First-principles data

tetragonal NbCoPdSi$_2$ (I$\bar{4}$m2, #119)
functional: DFT-PBEsol
unit-cell volume: 136.7 Å³
number of formula units Z: 2

NaCd2ScF8 (Cmmm)
functional: DFT-r2SCAN
unit-cell volume (Z = 2): 348.5 Å³

monoclinic Au$_7$Cd$_3$ (C2/m, #12)
functional: DFT-r2SCAN
unit-cell volume (20 atoms): 364.6 Å³
volume per atom: 18.23 Å³

hexagonal HoMgNi (P$\bar{6}$2m, #189)
functional: DFT-r2SCAN
unit-cell volume (9 atoms): 175.9 Å³

monoclinic Sr$_2$ZnTeO$_6$ (C2/m, #12)
functional: DFT-PBEsol
unit-cell volume: 250.2 Å³
number of formula units Z: 2

trigonal Hg$_2$Zn$_4$Se$_3$Te$_3$ (P3m1, #156)
functional: DFT-r2SCAN
unit-cell volume: 333.4 Å³
number of atoms in the cell: 12

orthorhombic Ca$_2$Pt$_8$Si (Amm2, #38)
functional: DFT-r2SCAN
unit-cell volume (Z = 2): 399.3 Å³

palladosilicide (dipalladium silicide)
functional: DFT-r2SCAN
unit-cell volume: 127.4 Å³
number of formula units Z: 3
volume per atom: 14.15 Å³

GeO2 (P21/c)
functional: r2SCAN+rVV10
unit-cell volume: 336.8 Å³
number of atoms in the cell: 24
volume per atom: 14.03 Å³

orthorhombic Sr$_4$CuO$_5$ (Cmcm, #63)
functional: DFT-r2SCAN
unit-cell volume (Z = 4): 643.2 Å³

cubic NaCaIrH$_6$ (F$\bar{4}$3m, #216)
functional: DFT-r2SCAN
unit-cell volume: 369.4 Å³
number of formula units Z: 4

rhombohedral H$_2$SiMoO$_6$ (R$\bar{3}$, #148)
functional: DFT-PBE
unit-cell volume (hexagonal axes): 231.2 Å³
number of formula units Z: 3
volume per atom: 7.705 Å³

tetragonal CsAuF$_4$ (cesium tetrafluoroaurate(III)) (P4/mmm, #123)
functional: DFT (LDA)
unit-cell volume: 110.2 Å³
number of atoms in the cell: 6

wurtzite SiGe (P63mc)
functional: DFT (LDA)
unit-cell volume: 82.27 Å³
number of formula units Z: 2

Rb5Ca2As3 (I4/mmm)
functional: DFT-PBE
unit-cell volume (20 atoms): 748.3 Å³

monoclinic In$_3$Sb$_3$P$_4$As$_2$ (Cm, #8)
functional: PET-OMAD-S (machine-learned potential)
unit-cell volume: 648.2 Å³
number of atoms in the cell: 24

rhombohedral Sc$_{12}$MoC$_7$ (R$\bar{3}$, #148)
functional: DFT-r2SCAN
unit-cell volume (hexagonal axes, 60 atoms): 974.4 Å³
volume per atom: 16.24 Å³

Nb2Cu3 (Immm)
functional: vdW-DF2
unit-cell volume: 156.8 Å³
number of formula units Z: 2

rhombohedral YTaC$_2$ (R$\bar{3}$m, #166)
functional: PET-MAD-S 1.6 (machine-learned potential)
unit-cell volume (hexagonal axes, Z = 3): 159.5 Å³

BaCaZnBi2 (Cmc21)
functional: DFT-r2SCAN
unit-cell volume (Z = 4): 667.5 Å³

monoclinic Rb$_2$InGe$_4$As$_7$ (Cm, #8)
functional: DFT-r2SCAN
unit-cell volume (Z = 2): 804.4 Å³

PbCdSeTe (P3m1)
functional: revTPSS
unit-cell volume: 146.3 Å³
number of formula units Z: 1

GaAl4N2P3 (Cm)
functional: DFT-r2SCAN
unit-cell volume: 326.3 Å³
number of atoms in the cell: 20

monoclinic ordered GaP$_{0.4}$As$_{0.4}$Sb$_{0.2}$ (Cm, #8)
functional: PET-MAD-S 1.6 (machine-learned potential)
unit-cell volume (20 atoms): 456.0 Å³